1. BiInMn2O6 (space group R3): r2SCAN+U magnetization M 0.8 Bohr magnetons per atom
2. B6CoMn22 (space group C2): DFT (r2SCAN) (remark: the magnetic order is undecided) magnetization M 0.0 Bohr magnetons per atom
3. CoFe4Si (space group P4/mmm): DFT (r2SCAN) magnetization M 2.0 Bohr magnetons per atom
4. Ta3W5 (space group Im-3m): revTPSS magnetization M 0.0 Bohr magnetons per atom
5. LaTe3 (space group Cmcm): vdW-DF3-opt2 magnetization M 0.0 Bohr magnetons per atom
6. monoclinic O3Y2: hybrid DFT (HSE06) magnetization M 0.0 Bohr magnetons per atom
7. RbNp2Br11 (space group Ibam): r2SCAN+U magnetization M 0.0 Bohr magnetons per atom
8. SbO2(OH) (space group P21/c): DFT (r2SCAN) magnetization M 0.0 Bohr magnetons per atom